crystal  space group  case  theory  harmonic heat capacity at 298 K by PBEsol [J/(mol K)]
cubic YMn7O12  No. 204  -  PBEsol, harmonic, at constant volume  394
tetragonal NbBeB  No. 109  -  PBEsol, harmonic, at constant volume  47.7
Th2Au2Cd  P4/mbm  element: Au  PBEsol, harmonic, at constant volume  123.0
NaTa(BO3)2  R-3  -  PBEsol, harmonic, at constant volume  161
trigonal Ni2In3  No. 164  -  PBEsol, harmonic, at constant volume  119.5
BaCaNi4P4  P4/mmm  -  PBEsol, harmonic, at constant volume  225
rhombohedral Na2ZnGaH2  No. 160  -  PBEsol, harmonic, at constant volume  116.4
trigonal Li2ZrF6  -  -  PBEsol, harmonic, at constant volume  188.1
Hf3IrAu2Al3  P-62m  element: Au  PBEsol, harmonic, at constant volume  209.7
YScPdCu  P4/nmm  -  PBEsol, harmonic, at constant volume  96.4
monoclinic HfSiP2N6  No. 15  -  PBEsol, harmonic, at constant volume  145
CrP2  Cmc21  -  PBEsol, harmonic, at constant volume  60.3
zinc-blende BeSe  -  -  PBEsol, harmonic, at constant volume  39.2
tetragonal Na11Te4F3  No. 119  -  PBEsol, harmonic, at constant volume  428
tetragonal Sc2AuSi2  No. 139  element: Au  PBEsol, harmonic, at constant volume  114.5
rhombohedral PbMgO3  No. 161  -  PBEsol, harmonic, at constant volume  99.5
cubic WOs2Zn  No. 225  element: Zn  PBEsol, harmonic, at constant volume  94.8
LuMg2Ga2  I4/mmm  element: Lu  PBEsol, harmonic, at constant volume  117.0
hexagonal PrPdZn4  No. 187  -  PBEsol, harmonic, at constant volume  144.6
hexagonal LaC6  No. 194  -  PBEsol, harmonic, at constant volume  81.9
RbCdSb  P63/mmc  element: Rb  PBEsol, harmonic, at constant volume  73.5
RbAlGe2O6  Cmcm  -  PBEsol, harmonic, at constant volume  180
hexagonal BaHgO2  No. 194  -  PBEsol, harmonic, at constant volume  86.8
Pd2AgH2  I4/mmm  element: H  PBEsol, harmonic, at constant volume  105.0
ThSi2-type BaGe2  I41/amd  -  PBEsol, harmonic, at constant volume  72.9
thiospinel CuZr2S4  -  element: Cu  PBEsol, harmonic, at constant volume  157.5
hexagonal Th3IrGa2Al3  No. 189  -  PBEsol, harmonic, at constant volume  212.4
orthorhombic NaGa2  No. 74  -  PBEsol, harmonic, at constant volume  72.0
cubic La4Si3  No. 220  -  PBEsol, harmonic, at constant volume  166.6
ScNiAl5  P4/mmm  -  PBEsol, harmonic, at constant volume  154.0
hexagonal BaPtP  No. 187  -  PBEsol, harmonic, at constant volume  71.4
trigonal NaLaS2  No. 164  -  PBEsol, harmonic, at constant volume  94.4